DFT results

* Ge3Hf3N8 (space group R3): DFT-PBEsol unit cell volume (hexagonal axes, 42 atoms) 559.4 Å³, volume per atom 13.32 Å³
* CuBr (copper(I) bromide) (space group P4/nmm): DFT-r2SCAN unit cell volume (4 atoms) 91.12 Å³
* AuCu2Ag (space group P4/mmm): MACE-MPA-0 (machine-learned potential) unit cell volume 60.15 Å³, number of formula units Z 1, volume per atom 15.04 Å³
* Ho3NiGe2 (space group Pnma): DFT-r2SCAN unit cell volume (24 atoms) 520.6 Å³
* ZnHg3TeSe3 (space group Cm): PET-OMat-S+D3(BJ) (machine-learned potential) unit cell volume 464.9 Å³, number of formula units Z 2
* AgHg2LuSe2S2 (space group Cm): HISS unit cell volume (16 atoms) 439.5 Å³
* ZrNiGa23Al8Sb32 (space group Cm): r2SCAN+rVV10 unit cell volume (Z = 2) 3693 Å³
* YBC (space group C2/m): r2SCAN+rVV10 unit cell volume 169.8 Å³, number of formula units Z 4
* U3Si (space group I4/mcm): r2SCAN+D4 unit cell volume (Z = 4) 301.6 Å³, volume per atom 18.85 Å³
* Cs2InCl5 (space group P4/mmm): PET-OMat-S (machine-learned potential) unit cell volume 305.4 Å³, number of atoms in the cell 8, volume per atom 38.17 Å³
* Ag2OF (space group Cmme): DFT-r2SCAN unit cell volume 227.2 Å³, number of formula units Z 4
* Ga4As3Bi (space group Amm2): AM05 unit cell volume (16 atoms) 399.4 Å³, volume per atom 24.96 Å³
* ordered Zn0.25Hg0.75S (space group I-42m): DFT-r2SCAN unit cell volume 387.3 Å³, number of atoms in the cell 16
* La3MnNi3 (space group Cmcm): DFT-PBE unit cell volume 594.4 Å³, number of formula units Z 4
* Mg2AgInSe4 (space group Cm): DFT-PBEsol unit cell volume 426.4 Å³, number of atoms in the cell 16
* HfTaAlC (space group P-3m1): DFT-PBE unit cell volume (8 atoms) 124.4 Å³